At the r²SCAN+rVV10 level, CsRbLi6S4 in Cm shows a magnetization M of 0.00 μB per atom.
At the PBE level, Hf4ZnC3 in No. 166 shows a magnetization M of 0.00 μB per atom.
According to r²SCAN+rVV10, Li2CdGeTe4 in No. 121 has a magnetization M of 0.00 μB per atom.
According to r²SCAN+rVV10, Ge2SiO6 in No. 36 has a magnetization M of 0.00 μB per atom.
According to r²SCAN+rVV10, Li5Sn2 in No. 166 has a magnetization M of 0.00 μB per atom.
At the r2SCAN level, Ba2ZnSi3 in No. 191 shows a magnetization M of 0.00 μB per atom.
At the r2SCAN level, NaCdAs in P63/mmc shows a magnetization M of 0.00 μB per atom.
According to PBE, CsAu2Al2 in No. 139 has a magnetization M of 0.00 μB per atom.
According to PBE, MnTlAs in P4/nmm has a magnetization M of 0.00 μB per atom.
At the PBE level, PbBeSiO4 in No. 9 shows a magnetization M of 0.00 μB per atom.
According to r²SCAN+rVV10, KOH·H2O in No. 8 has a magnetization M of 0.00 μB per atom.
At the r²SCAN+rVV10 level, PbSn2Se3 in No. 36 shows a magnetization M of 0.00 μB per atom.